hybrid DFT (HSE06) run on Rb₂CaMnBr₆ (R-3) finished: calculated band-gap energy = 5.2 eV
HSE06+SOC run on rock-salt LaP, electrons in the conduction band finished: (S²σ/τ)_max at T = 300 K = 8.1 ×10¹⁰ W/(m K² s), (S²σ/τ)_max at T = 600 K = 21 ×10¹⁰ W/(m K² s), (S²σ/τ)_max at T = 900 K = 37 ×10¹⁰ W/(m K² s)
hybrid DFT (HSE06) run on La2AsBi (P4/mmm) finished: N(E) within ~0.2 eV of EF = 0.055 states/eV per atom
DFT (r2SCAN) run on Chevrel phase LiMo₆Se₈ (R-3) finished: shear modulus G = 11 GPa, elastic modulus = 31 GPa